With r2SCAN+rVV10, we obtain for amorphous silicon calcium yttrium oxynitride (Ca/(Si+Ca+Y) = 0.21, Y/(Si+Ca+Y) = 0.13, N/(N+O) = 0.29) (remark: a learned potential made the glass) a vibrational entropy at 300 K of 1.84 k_B per atom and a zero-point energy of 92.9 meV/atom.
With r2SCAN, we obtain for doubly substituted Cu6Sn5 (Cu → Fe at 5 of 12 Cu sites, Sn → Pb at 5 of 10 Sn sites) (remark: it fails the test of stability) a volume change on forming from the elements of -5.39 %, a heat of formation of 0.1373 eV/atom and an energy above competing phases of 0.1610 eV/atom.
Calculations on calcium iridium copper nitride (Ca2IrCuN) (space group P4/mmm) with r2SCAN yield an energy above hull of 123 meV/atom, a cohesive energy of 4.51 eV/atom, a states at Fermi level of 0.37 per eV per atom, an unenhanced Sommerfeld coefficient of 4.35 mJ/(mol K²), a density of 6.25 g/cm³ and a formation energy with spin-orbit coupling of -0.512 eV/atom.
With r2SCAN+U, we obtain for calcium vanadium fluoride (CaVF4) (space group C2/c) an isochoric heat capacity (50 K) of 18.6 J/(mol K), an isochoric heat capacity (100 K) of 60.6 J/(mol K), an isochoric heat capacity (200 K) of 109.8 J/(mol K), an isochoric heat capacity (298 K) of 128.4 J/(mol K), an isochoric heat capacity (600 K) of 144.0 J/(mol K) and an isochoric heat capacity (1000 K) of 147.6 J/(mol K).
With r2SCAN, we obtain for the Mg-Rh-Ga compound Mg3Rh2Ga4 (space group C2/m) an energy above hull of 27 meV/atom, a cohesive energy of 3.53 eV/atom, a states at Fermi level of 0.35 per eV per atom, an unenhanced Sommerfeld coefficient of 7.38 mJ/(mol K²) and a density of 6.28 g/cm³.
With r2SCAN, we obtain for the V-Co-Rh compound V2Co2Rh (space group P4/mbm) an energy above hull of 107 meV/atom, a cohesive energy of 4.98 eV/atom, a states at Fermi level of 0.66 per eV per atom, an unenhanced Sommerfeld coefficient of 7.75 mJ/(mol K²) and a density of 8.90 g/cm³.
With r2SCAN, we obtain for Ca5V3O12(O2) (space group P63/m) an energy above hull of 0.0 meV/atom, a cohesive energy of 5.82 eV/atom, a states at Fermi level of 0.05 per eV per atom, an unenhanced Sommerfeld coefficient of 2.6 mJ/(mol K²) and a density of 3.29 g/cm³.
Calculations on thallium iron sulfide (TlFeS2) (space group C2/m) with r2SCAN yield an isochoric heat capacity (50 K) of 41.2 J/(mol K), an isochoric heat capacity (100 K) of 62.4 J/(mol K), an isochoric heat capacity (200 K) of 84.4 J/(mol K), an isochoric heat capacity (298 K) of 92.0 J/(mol K), an isochoric heat capacity (600 K) of 97.6 J/(mol K) and an isochoric heat capacity (1000 K) of 98.8 J/(mol K).